Calculated properties

With r²SCAN, we obtain for EuFe2Si2 (I4/mmm) a K_0 of 97 GPa.